Computed values

crystal & symmetry & theory & result \\
\hline
C$_{14}$H$_{22}$CoN$_{4}$O$_{12}$ & No. 2 & r2SCAN+rVV10 & volume of the conventional unit cell 466.9 Å³; number of formula units Z 1; volume per atom 8.810 Å³ \\
GeO$_{6}$V$_{2}$ & No. 12 & r2SCAN+U & unit cell volume (Z = 2) 182.2 Å³; volume per atom 10.12 Å³ \\
MoNb$_{2}$Ti & No. 216 & LDA & unit cell volume 256.9 Å³; number of formula units Z 4; volume per atom 16.06 Å³ \\
Cu$_{4}$W & No. 166 & PET-OMat-S (machine-learned potential) & cell volume (hexagonal axes, 15 atoms) 195.7 Å³ \\
CaSbAsO6 & P312 & PBEsol & conventional cell volume (9 atoms) 112.7 Å³ \\
tetragonal NaNbO$_{3}$ & No. 127 & r2SCAN & conventional cell volume 118.9 Å³; number of formula units Z 2 \\
Nb2GeB & P63/mmc & r2SCAN & volume of the unit cell (8 atoms) 119.2 Å³ \\
CaTiF6 & Fm-3m & LDA & volume of the conventional unit cell 533.6 Å³; number of formula units Z 4 \\
CrLi$_{2}$Se$_{2}$ & No. 115 & SevenNet-0 (machine-learned potential) & volume of the unit cell (Z = 1) 110.6 Å³ \\
AgSeTeY & No. 10 & SCAN+rVV10 & cell volume (Z = 2) 210.0 Å³ \\
Co$_{3}$Fe$_{5}$ & No. 65 & SevenNet-0 (machine-learned potential) & unit cell volume 181.6 Å³; number of atoms in the cell 16 \\
Al$_{3}$InP$_{3}$Sb & No. 25 & r2SCAN & unit cell volume 190.2 Å³; number of formula units Z 1 \\
AsCu$_{2}$LaP & No. 65 & PET-OMat-S (machine-learned potential) & volume of the unit cell 359.3 Å³; number of formula units Z 4 \\
GaPO4 & C2221 & PET-OMAD-S (machine-learned potential) & volume of the conventional unit cell 341.7 Å³; number of atoms in the cell 24 \\
Al$_{3}$Si$_{2}$Y$_{2}$ & No. 12 & PET-OMat-S (machine-learned potential) & conventional cell volume (14 atoms) 268.3 Å³ \\
Al$_{3}$Nb$_{2}$Pt & No. 194 & MACE-MPA-0 (machine-learned potential) & cell volume V 190.9 Å³; number of atoms in the cell 12 \\
BiGaIn$_{2}$Sb$_{2}$ & No. 44 & PBEsol & cell volume V (12 atoms) 404.0 Å³; volume per atom 33.66 Å³ \\
Ca3Ga4O9 & Cmm2 & r2SCAN & cell volume V (96 atoms) 1278 Å³ \\
AgFe3CrSe5 & Cm & r2SCAN & volume of the unit cell (Z = 2) 440.0 Å³ \\
Bi$_{2}$O$_{5}$Sr$_{2}$ & No. 62 & SCAN & conventional cell volume (36 atoms) 672.5 Å³; volume per atom 18.68 Å³ \\
N$_{4}$WY$_{2}$ & No. 70 & PET-MAD-S 1.6+D3(BJ) (machine-learned potential) & unit cell volume (Z = 8) 827.8 Å³; volume per atom 14.78 Å³ \\
TaTcIrGa & P42/mmc & r2SCAN & conventional cell volume 119.8 Å³; number of atoms in the cell 8 \\
AsSb$_{4}$Te$_{7}$ & No. 164 & r2SCAN+D4 & unit-cell volume (12 atoms) 380.4 Å³; volume per atom 31.70 Å³ \\
Be$_{4}$Ni$_{5}$Si$_{2}$ & No. 164 & r2SCAN & conventional cell volume (11 atoms) 108.0 Å³; volume per atom 9.820 Å³ \\